Sc4SnS2 in Cmcm, gap: HSE06 by r²SCAN, with independent particles -> thickness for OD 3 at 193 nm 64 nm, film RI at 193 nm 1.50, extinction coefficient k of the film at 193 nm 1.70